Calculated properties

compound  symmetry  case  functional  remark  result
C4H6ClLiO6  P-1  holes  HSE06+SOC  The holes are so heavy that they may hop rather than move in bands, which the calculation assumes  maximum PF/τ at 300 K 4.2 ×10¹⁰ W/(m K² s); maximum PF/τ at 600 K 3.6 ×10¹⁰ W/(m K² s)
copper(I) vanadate (Cu3VO4)  I-42m  -  HSE06+SOC  -  carrier concentration n = p in the undoped material at 900 K 7.1e+15 cm^-3
TiSc4As5  I4/m  -  r²SCAN  -  magnitude of the Ti quadrupole coupling constant 10.3 MHz; highest pure quadrupole resonance frequency of titanium 2.22 MHz
SnTe(110)/BiPO4(10-10)  -  -  r²SCAN+rVV10  -  shortest interatomic distance across the interface 2.16 angstrom
LaCo2Ga2  I4/mmm  -  r²SCAN  -  imaginary part of the interband dielectric function at 3 eV 12; imaginary part of the interband dielectric function at 5 eV 8.2
Rh4Pt5Zn  P4/mmm  -  r²SCAN  -  DOS at EF with SOC 1.24 per eV per atom; cohesive energy with SOC 4.95 eV atom⁻¹
Mo4Sc3(11-20)  R-3m  -  r²SCAN  -  work function Φ 4.2 eV
La2CuZnSi2  P-6m2  -  r²SCAN  -  magnitude of the Cu quadrupole coupling constant 43.6 MHz; highest pure quadrupole resonance frequency of copper 21.8 MHz; electric field gradient Vzz at Zn 4.88 ×10²¹ V/m²; electric field gradient asymmetry η at the zinc nucleus 0.00; magnitude of the Zn quadrupole coupling constant 14.4 MHz; highest pure quadrupole resonance frequency of zinc 4.32 MHz
Al18Ti2Mg3  Fd-3m  -  r²SCAN  -  per-atom electron population of the occupied Ti(3d) states 3.4; occupied Ti 3d band center relative to the Fermi level -1.81 eV; per-atom electron population of the occupied Al(3p) states 2.2; occupied Al 3p band center relative to the Fermi level -3.85 eV
Ir4VY2Si3  P-4m2  -  r²SCAN+SOC  -  total spin magnetisation (μ₀M_spin) 0.09 T
Rh9FeCr2  P4/mmm  -  r²SCAN  -  intraband plasma frequency 5.42 eV; Fermi velocity vF (rms) 4.23 ×10⁵ m/s; ρ·λ 7.75 ×10⁻¹⁶ Ω m²; lowest Drude plasma frequency 4.56 eV; maximum plasma frequency 5.80 eV; ρλ along the most favorable axis 6.86 ×10⁻¹⁶ Ω m²
37.2Al2O3–54SiO2–8.8P2O5 glass (mol%)  -  -  r²SCAN+rVV10  a learned potential made the glass; this method failed its lab check; its conductivities tend to be low  Allen-Feldman thermal conductivity at 300 K 0.984 W m⁻¹ K⁻¹; thermal diffusivity (300 K) 0.498 mm²/s